Computed values

r²SCAN predicts that Suzuki phase Li6MgBr8 has a shear modulus of 16.2 GPa, a Young's modulus of 39.8 GPa, a Poisson ratio of 0.23, a density of 3.54 g/cm³, a hydrostatic bulk modulus of 24.8 GPa and a universal anisotropy index of 0.15.
r²SCAN gives La14ScAl in P4/mmm, #123 a shear modulus of 17.3 GPa, a Young's modulus of 42.9 GPa, a Poisson ratio of 0.24, a density of 6.07 g/cm³, a hydrostatic bulk modulus of 27.1 GPa and a universal anisotropy index of 0.63.
r2SCAN+U+rVV10 predicts that sarcopside-type Ni3(PO4)2 has a shear modulus of 67 GPa and a Young's modulus of 167 GPa.
r²SCAN gives TiNbVMo in F-43m, #216 a shear modulus of 58.1 GPa, a Young's modulus of 156 GPa, a Poisson ratio of 0.34, a density of 7.36 g/cm³, a hydrostatic bulk modulus of 165 GPa and a universal anisotropy index of 0.33.